r²SCAN run on MnPdAs6 in C2/m finished: total spin moment = 0.00 μB per formula unit
r²SCAN run on tetragonal GeMoO4 in P-42_1m, tetragonal finished: total spin moment = 0.00 μB per formula unit
PBEsol run on tetragonal Co2Fe2Ni3Pt in P4mm, tetragonal (remark: another spin order may be lower) finished: total spin moment = 11.17 μB per formula unit
r²SCAN run on tetragonal Fe2GdGe2 in I4/mmm, tetragonal (remark: the magnetic order is undecided) finished: total spin moment = 12.34 μB per formula unit
r²SCAN run on rhombohedral HgSiF6 (mercuric fluorosilicate) in R-3, rhombohedral finished: total spin moment = 0.00 μB per formula unit
r²SCAN run on trigonal AsO6PtY in P312, trigonal finished: total spin moment = 0.00 μB per formula unit
r²SCAN run on BaAg2In in R-3m finished: total spin moment = 0.30 μB per formula unit
PW91 run on orthorhombic O4TiV in Cmmm, orthorhombic finished: total spin moment = 1.00 μB per formula unit